Calculated properties

zircon-type ScVO4 (I41/amd), O 1s core level, reference: IrO2, in space group 136 / r²SCAN / BE relative to the VBM 527.89 eV / ΔBE -2.11 eV / initial-state term of the binding energy shift ΔEB -3.35 eV / screening contribution to the core-level shift 1.23 eV
strontium pyroniobate (Cmcm, #63), Sr 3d core level, reference: strontium, in space group 225 / r²SCAN / BE relative to the VBM 131.38 eV / ΔBE -2.82 eV / initial-state term of the binding energy shift ΔEB -4.53 eV / screening contribution to the core-level shift 1.71 eV
Ge2SeS (P21/m, #11), Ge 3d5/2 core level / HSE06 / BE relative to the VBM 29.32 eV
Sr4Hf3O10 (strontium hafnium oxide) (I4/mmm, #139), Sr 3d5/2 core level / HSE06 / BE relative to the VBM 130.36 eV
CsCeZnS3 (cesium cerium zinc sulfide) (Cmcm, #63), Cs 3d core level, reference: caesium, in space group 229 / r²SCAN / BE relative to the VBM 726.01 eV / ΔBE -0.59 eV / initial-state term of the binding energy shift ΔEB -1.62 eV / screening contribution to the core-level shift 1.03 eV
wolframite-type NiMoO4 (P2/c), Mo 3d5/2 core level / r²SCAN+U / BE relative to the VBM 230.61 eV
β-lead(II) oxide, O 1s core level, reference: IrO2, in space group 136 / r²SCAN / BE relative to the VBM 527.68 eV / ΔBE -2.32 eV / initial-state term of the binding energy shift ΔEB -2.92 eV / screening contribution to the core-level shift 0.59 eV
marcasite-type RuAs2 (Pnnm), As 3d5/2 core level / HSE06 / BE relative to the VBM 40.21 eV
BaPdCr2O8 (P-3), Ba 3d5/2 core level / HSE06 / BE relative to the VBM 774.56 eV
2H-WTe2 (P63/mmc), Te 3d5/2 core level / HSE06 / BE relative to the VBM 569.57 eV
Sr2MgGe2O7 (P-421m, #113), Ge 3d5/2 core level / HSE06 / BE relative to the VBM 27.88 eV
Ba2ZnO3 (barium zinc oxide) (C2/c, #15), O 1s core level, reference: IrO2, in space group 136 / r²SCAN / BE relative to the VBM 527.77 eV / ΔBE -2.23 eV / initial-state term of the binding energy shift ΔEB -3.48 eV / screening contribution to the core-level shift 1.25 eV